We ran r2SCAN+rVV10 on FeIn2TeSe3 (P1, no. 1) and found that its S_vib(50 K) is 51.1 J/(mol K), its S_vib(100 K) is 119.7 J/(mol K), its S_vib(200 K) is 220.5 J/(mol K), its S_vib(298 K) is 285.6 J/(mol K), its S_vib(600 K) is 405.3 J/(mol K) and its S_vib(1000 K) is 493.5 J/(mol K).
When ErCd (Pm-3m) is calculated with r2SCAN, the S_vib(50 K) is 20.2 J/(mol K), the S_vib(100 K) is 46.8 J/(mol K), the S_vib(200 K) is 78.8 J/(mol K), the S_vib(298 K) is 98.4 J/(mol K), the S_vib(600 K) is 133.0 J/(mol K) and the S_vib(1000 K) is 158.4 J/(mol K).
When BaSi4O9 (P321) is calculated with r2SCAN, the S_vib(50 K) is 11 J/(mol K), the S_vib(100 K) is 43 J/(mol K), the S_vib(200 K) is 119 J/(mol K), the S_vib(298 K) is 193 J/(mol K), the S_vib(600 K) is 375 J/(mol K) and the S_vib(1000 K) is 536 J/(mol K).
When tau7-Fe2Al3Si3 is calculated with r2SCAN, the S_vib(50 K) is 6.4 J/(mol K), the S_vib(100 K) is 33.6 J/(mol K), the S_vib(200 K) is 106.4 J/(mol K), the S_vib(298 K) is 168.8 J/(mol K), the S_vib(600 K) is 296.0 J/(mol K) and the S_vib(1000 K) is 395.2 J/(mol K).
When Ca2Cu2HfS5 (C2/m, no. 12) is calculated with r2SCAN, the S_vib(50 K) is 35 J/(mol K), the S_vib(100 K) is 107 J/(mol K), the S_vib(200 K) is 232 J/(mol K), the S_vib(298 K) is 320 J/(mol K), the S_vib(600 K) is 487 J/(mol K) and the S_vib(1000 K) is 613 J/(mol K).
When KCu3S2 (C2/m, no. 12) is calculated with r2SCAN, the S_vib(50 K) is 33.0 J/(mol K), the S_vib(100 K) is 88.2 J/(mol K), the S_vib(200 K) is 170.4 J/(mol K), the S_vib(298 K) is 225.0 J/(mol K), the S_vib(600 K) is 326.4 J/(mol K) and the S_vib(1000 K) is 402.0 J/(mol K).
When α-AgGaO2 is calculated with r2SCAN, the S_vib(50 K) is 7.6 J/(mol K), the S_vib(100 K) is 24.8 J/(mol K), the S_vib(200 K) is 59.2 J/(mol K), the S_vib(298 K) is 88.0 J/(mol K), the S_vib(600 K) is 149.2 J/(mol K) and the S_vib(1000 K) is 198.0 J/(mol K).
When K2AuBi (Cmcm, no. 63) is calculated with r2SCAN+rVV10, the S_vib(50 K) is 52.4 J/(mol K), the S_vib(100 K) is 105.6 J/(mol K), the S_vib(200 K) is 169.6 J/(mol K), the S_vib(298 K) is 208.8 J/(mol K), the S_vib(600 K) is 278.0 J/(mol K) and the S_vib(1000 K) is 328.8 J/(mol K).
When SrLaCuS3 (Pnma, no. 62) is calculated with r2SCAN, the S_vib(50 K) is 21.0 J/(mol K), the S_vib(100 K) is 69.0 J/(mol K), the S_vib(200 K) is 148.2 J/(mol K), the S_vib(298 K) is 202.2 J/(mol K), the S_vib(600 K) is 303.6 J/(mol K) and the S_vib(1000 K) is 379.2 J/(mol K).
We ran r2SCAN+U on Na2MnCl4 (Pbam, no. 55) and found that its S_vib(50 K) is 27.3 J/(mol K), its S_vib(100 K) is 88.9 J/(mol K), its S_vib(200 K) is 186.9 J/(mol K), its S_vib(298 K) is 251.3 J/(mol K), its S_vib(600 K) is 370.3 J/(mol K) and its S_vib(1000 K) is 459.2 J/(mol K).
When CoSn2 (I4/mcm, no. 140) is calculated with r2SCAN, the S_vib(50 K) is 12.6 J/(mol K), the S_vib(100 K) is 42.0 J/(mol K), the S_vib(200 K) is 86.1 J/(mol K), the S_vib(298 K) is 114.3 J/(mol K), the S_vib(600 K) is 165.6 J/(mol K) and the S_vib(1000 K) is 203.7 J/(mol K).
When Cu2CdGeTe2Se2 (C2) is calculated with r2SCAN+rVV10, the S_vib(50 K) is 54.4 J/(mol K), the S_vib(100 K) is 132.8 J/(mol K), the S_vib(200 K) is 248.0 J/(mol K), the S_vib(298 K) is 323.2 J/(mol K), the S_vib(600 K) is 459.2 J/(mol K) and the S_vib(1000 K) is 560.8 J/(mol K).
We ran r2SCAN+rVV10 on Ca2MgSbAs (Cmc21, no. 36) and found that its S_vib(50 K) is 18.0 J/(mol K), its S_vib(100 K) is 59.5 J/(mol K), its S_vib(200 K) is 127.0 J/(mol K), its S_vib(298 K) is 172.5 J/(mol K), its S_vib(600 K) is 257.5 J/(mol K) and its S_vib(1000 K) is 320.5 J/(mol K).
We ran r2SCAN on TiRuP (P-62m, no. 189) and found that its S_vib(50 K) is 5.1 J/(mol K), its S_vib(100 K) is 21.0 J/(mol K), its S_vib(200 K) is 53.7 J/(mol K), its S_vib(298 K) is 78.9 J/(mol K), its S_vib(600 K) is 127.8 J/(mol K) and its S_vib(1000 K) is 165.3 J/(mol K).
When NaH2PO4·2H2O (P212121) is calculated with r2SCAN, the S_vib(50 K) is 17 J/(mol K), the S_vib(100 K) is 56 J/(mol K), the S_vib(200 K) is 133 J/(mol K), the S_vib(298 K) is 196 J/(mol K), the S_vib(600 K) is 346 J/(mol K) and the S_vib(1000 K) is 482 J/(mol K).
We ran r2SCAN on Cu2WO4 (P-1, no. 2) and found that its S_vib(50 K) is 21.0 J/(mol K), its S_vib(100 K) is 58.8 J/(mol K), its S_vib(200 K) is 122.5 J/(mol K), its S_vib(298 K) is 172.2 J/(mol K), its S_vib(600 K) is 277.2 J/(mol K) and its S_vib(1000 K) is 361.9 J/(mol K).
When GdPdP (P63/mmc) is calculated with r2SCAN, the S_vib(50 K) is 14.1 J/(mol K), the S_vib(100 K) is 41.7 J/(mol K), the S_vib(200 K) is 82.8 J/(mol K), the S_vib(298 K) is 110.1 J/(mol K), the S_vib(600 K) is 160.8 J/(mol K) and the S_vib(1000 K) is 198.6 J/(mol K).
We ran r2SCAN+U on Co(VO)2(PO4)2 (P21/c, no. 14) and found that its S_vib(50 K) is 9 J/(mol K), its S_vib(100 K) is 46 J/(mol K), its S_vib(200 K) is 142 J/(mol K), its S_vib(298 K) is 230 J/(mol K), its S_vib(600 K) is 432 J/(mol K) and its S_vib(1000 K) is 606 J/(mol K).
We ran r2SCAN on La2SiO4(CN2) (P21/c, no. 14) and found that its S_vib(50 K) is 15 J/(mol K), its S_vib(100 K) is 55 J/(mol K), its S_vib(200 K) is 133 J/(mol K), its S_vib(298 K) is 196 J/(mol K), its S_vib(600 K) is 334 J/(mol K) and its S_vib(1000 K) is 450 J/(mol K).
We ran r2SCAN on ZnCN2 (R-3m, no. 166) and found that its S_vib(50 K) is 4.4 J/(mol K), its S_vib(100 K) is 18.8 J/(mol K), its S_vib(200 K) is 49.6 J/(mol K), its S_vib(298 K) is 74.4 J/(mol K), its S_vib(600 K) is 127.2 J/(mol K) and its S_vib(1000 K) is 172.4 J/(mol K).
When Mg2PdO4 (Imma, no. 74) is calculated with r2SCAN, the S_vib(50 K) is 2.8 J/(mol K), the S_vib(100 K) is 16.1 J/(mol K), the S_vib(200 K) is 58.1 J/(mol K), the S_vib(298 K) is 102.2 J/(mol K), the S_vib(600 K) is 203.7 J/(mol K) and the S_vib(1000 K) is 287.7 J/(mol K).
We ran r2SCAN+rVV10 on CaMn8S16 (P-3m1) and found that its S_vib(50 K) is 40 J/(mol K), its S_vib(100 K) is 165 J/(mol K), its S_vib(200 K) is 440 J/(mol K), its S_vib(298 K) is 652 J/(mol K), its S_vib(600 K) is 1062 J/(mol K) and its S_vib(1000 K) is 1375 J/(mol K).
We ran r2SCAN on ordered GaAs0.25P0.75 (P-43m, no. 215) and found that its S_vib(50 K) is 4.6 J/(mol K), its S_vib(100 K) is 15.8 J/(mol K), its S_vib(200 K) is 37.6 J/(mol K), its S_vib(298 K) is 54.2 J/(mol K), its S_vib(600 K) is 87.0 J/(mol K) and its S_vib(1000 K) is 111.8 J/(mol K).
We ran r2SCAN+rVV10 on AlPSe4 (I222, no. 23) and found that its S_vib(50 K) is 41.4 J/(mol K), its S_vib(100 K) is 89.4 J/(mol K), its S_vib(200 K) is 160.8 J/(mol K), its S_vib(298 K) is 211.8 J/(mol K), its S_vib(600 K) is 310.2 J/(mol K) and its S_vib(1000 K) is 385.2 J/(mol K).
We ran r2SCAN on Ba(BrO3)2 (Fdd2, no. 43) and found that its S_vib(50 K) is 46.8 J/(mol K), its S_vib(100 K) is 108.9 J/(mol K), its S_vib(200 K) is 198.9 J/(mol K), its S_vib(298 K) is 263.7 J/(mol K), its S_vib(600 K) is 398.7 J/(mol K) and its S_vib(1000 K) is 507.6 J/(mol K). As measured, Ba(BrO3)2 (phase not stated) has a standard entropy of 243 J/(mol K) (298 K).
We ran r2SCAN on GaAsO4 (C2221, no. 20) and found that its S_vib(50 K) is 13.2 J/(mol K), its S_vib(100 K) is 37.2 J/(mol K), its S_vib(200 K) is 82.8 J/(mol K), its S_vib(298 K) is 120.6 J/(mol K), its S_vib(600 K) is 205.2 J/(mol K) and its S_vib(1000 K) is 276.0 J/(mol K).
When Be3Mn4Ge3O12S (P-43n, no. 218) is calculated with r2SCAN+U, the S_vib(50 K) is 25 J/(mol K), the S_vib(100 K) is 99 J/(mol K), the S_vib(200 K) is 262 J/(mol K), the S_vib(298 K) is 402 J/(mol K), the S_vib(600 K) is 727 J/(mol K) and the S_vib(1000 K) is 1000 J/(mol K).
When CoAs2O4 (P42/m, no. 84) is calculated with r2SCAN+U, the S_vib(50 K) is 12.6 J/(mol K), the S_vib(100 K) is 42.0 J/(mol K), the S_vib(200 K) is 100.8 J/(mol K), the S_vib(298 K) is 150.5 J/(mol K), the S_vib(600 K) is 256.2 J/(mol K) and the S_vib(1000 K) is 340.9 J/(mol K).
When Ba2WO3F4 (Cc, no. 9) is calculated with r2SCAN, the S_vib(50 K) is 31 J/(mol K), the S_vib(100 K) is 91 J/(mol K), the S_vib(200 K) is 197 J/(mol K), the S_vib(298 K) is 276 J/(mol K), the S_vib(600 K) is 433 J/(mol K) and the S_vib(1000 K) is 556 J/(mol K).
When clinopyroxene ZnSiO3 is calculated with r2SCAN, the S_vib(50 K) is 5.5 J/(mol K), the S_vib(100 K) is 21.0 J/(mol K), the S_vib(200 K) is 55.0 J/(mol K), the S_vib(298 K) is 85.0 J/(mol K), the S_vib(600 K) is 153.5 J/(mol K) and the S_vib(1000 K) is 212.0 J/(mol K). Measurements on ZnSiO3 (C2/c) find a standard entropy of 89.5 J/(mol K) (monoclinic, 298 K).
We ran r2SCAN+rVV10 on BaSnS3 (Pnma, no. 62) and found that its S_vib(50 K) is 18.5 J/(mol K), its S_vib(100 K) is 56.0 J/(mol K), its S_vib(200 K) is 119.5 J/(mol K), its S_vib(298 K) is 164.5 J/(mol K), its S_vib(600 K) is 248.0 J/(mol K) and its S_vib(1000 K) is 311.0 J/(mol K).
We ran r2SCAN+rVV10 on Pd2GeO6 (C2/m, no. 12) and found that its S_vib(50 K) is 7.2 J/(mol K), its S_vib(100 K) is 27.0 J/(mol K), its S_vib(200 K) is 78.3 J/(mol K), its S_vib(298 K) is 131.4 J/(mol K), its S_vib(600 K) is 259.2 J/(mol K) and its S_vib(1000 K) is 367.2 J/(mol K).